DFT results

At the r²SCAN level, La5InAl4 (P4/mmm) shows a λ at the reflectance dip of 580 nm and a reflectance at the dip minimum of 54 %.
At the r²SCAN level, ScPdCuAl (F-43m) shows a λ at the reflectance dip of 400 nm and a reflectance at the dip minimum of 29 %.
At the r2SCAN+rVV10 level, Cu<sub>2</sub>(SeH)Se (C2/m) shows a λ at the reflectance dip of 610 nm and a reflectance at the dip minimum of 10 %.
At the r²SCAN level, Y<sub>6</sub>SnP<sub>2</sub>Se<sub>3</sub> (C2/m) shows a λ at the reflectance dip of 480 nm and a reflectance at the dip minimum of 27 %.
According to r2SCAN+rVV10, AgSnTe<sub>3</sub> (C2/m) has a λ at the reflectance dip of 420 nm and a reflectance at the dip minimum of 38 %.
At the r2SCAN+rVV10 level, BaAu<sub>2</sub>AlSe<sub>4</sub> (I222) shows a λ at the reflectance dip of 630 nm and a reflectance at the dip minimum of 19 %.
According to r²SCAN, Zr<sub>3</sub>PtC (Imma) has a λ at the reflectance dip of 410 nm and a reflectance at the dip minimum of 35 %.
According to r²SCAN, NiZn<sub>3</sub> (P6<sub>3</sub>/mmc) has a λ at the reflectance dip of 540 nm and a reflectance at the dip minimum of 35 %.